First-principles data

PET-MAD-S 1.6 (machine-learned potential) run on LiAgP2 (C2/m) finished: unit cell volume (8 atoms) = 153.9 Å³
HSE06+D3 run on 1T-HfS₂ finished: unit cell volume = 68.20 Å³, number of atoms in the cell = 3
r2SCAN+U run on TaV₂O₆ (P1) finished: unit cell volume (Z = 1) = 102.8 Å³
PBEsol run on ScInGa₂N₄ (Pm) finished: unit cell volume = 103.9 Å³, number of formula units Z = 1
r2SCAN run on Fe₂SnPb (Imm2) finished: unit cell volume = 467.1 Å³, number of formula units Z = 6
PBEsol run on GaAlAs₂ (P3m1) finished: unit cell volume = 91.97 Å³, number of formula units Z = 1
r2SCAN+rVV10 run on YMn₃Ga₄O₁₂ (Im-3) (remark: not the ground state) finished: unit cell volume (Z = 2) = 394.6 Å³, volume per atom = 9.866 Å³
r2SCAN run on DyTl (Pm-3m) finished: unit cell volume (Z = 1) = 53.44 Å³, volume per atom = 26.72 Å³
r2SCAN+rVV10 run on SrB₆O₁₀ (P1) finished: unit cell volume = 180.5 Å³, number of atoms in the cell = 17, volume per atom = 10.62 Å³
PBEsol run on Ni₆InSb (P-6m2) finished: unit cell volume = 99.24 Å³, number of atoms in the cell = 8
PET-MAD-S 1.6 (machine-learned potential) run on Ca₃Hf₂ZrN₆ (C2/m) finished: unit cell volume = 312.2 Å³, number of atoms in the cell = 24, volume per atom = 13.01 Å³
LDA run on SrYGa₄ (F-43m) finished: unit cell volume (Z = 4) = 468.6 Å³
r2SCAN+U run on YbCuW₂O₈ (P2/c) finished: unit cell volume = 292.3 Å³, number of atoms in the cell = 24
LDA run on Zr₃Si₂ (P4/mbm) finished: unit cell volume (Z = 2) = 179.1 Å³
OFR2 run on Mg₂ZrCu₄Ge (P4/mmm) finished: unit cell volume (Z = 1) = 120.5 Å³, volume per atom = 15.06 Å³
r2SCAN+rVV10 run on ZnBr3Cl (C2/c) finished: unit cell volume = 1240 Å³, number of formula units Z = 8
PBEsol run on La₄Ti₃O₁₂ (R-3) finished: unit cell volume (hexagonal axes) = 687.4 Å³, number of formula units Z = 3
r2SCAN+rVV10 run on BaAu₂GeSe₄ (I222) finished: unit cell volume (Z = 2) = 440.2 Å³, volume per atom = 27.51 Å³
r2SCAN run on Fr₂Ag₃Cl₅ (C2/m) finished: unit cell volume = 603.7 Å³, number of formula units Z = 2, volume per atom = 30.18 Å³
r2SCAN run on CaPt₂InGe (P4/nmm) finished: unit cell volume (Z = 2) = 201.8 Å³
r2SCAN run on Si₃O₄NF (Cm) finished: unit cell volume = 235.8 Å³, number of formula units Z = 2
PBEsol run on marcasite-type CoAs₂ finished: unit cell volume (Z = 2) = 90.55 Å³
r2SCAN run on ZrTa₃Si₄C₈ (P1) finished: unit cell volume (16 atoms) = 192.4 Å³
SevenNet-0 (machine-learned potential) run on Y₃Cu₂Pd₂Ga₄ (Cm) finished: unit cell volume = 414.3 Å³, number of atoms in the cell = 22
r2SCAN+SOC run on ordered ZnSe₀.₅Te₀.₅ (R3m) finished: unit cell volume (hexagonal axes, 12 atoms) = 307.6 Å³, volume per atom = 25.63 Å³
r2SCAN run on Sc2Mn3Ru (P63/mmc) finished: unit cell volume (Z = 2) = 195.2 Å³
PBEsol run on MoPd₇Rh (Fmm2) finished: unit cell volume = 519.7 Å³, number of formula units Z = 4
LDA run on CuNb₃O₈ (P2₁/c) finished: unit cell volume (48 atoms) = 529.9 Å³
HSE06 run on NaGaW₂O₈ (P2/c) finished: unit cell volume = 279.1 Å³, number of formula units Z = 2
HSE06 run on CaLaIrCu (Amm2) finished: unit cell volume = 190.7 Å³, number of atoms in the cell = 8
r2SCAN run on Pb₂Ge₃C (Cm) finished: unit cell volume (Z = 2) = 288.3 Å³
r2SCAN+rVV10 run on Y₃S₅ (P2₁/m) finished: unit cell volume (32 atoms) = 719.7 Å³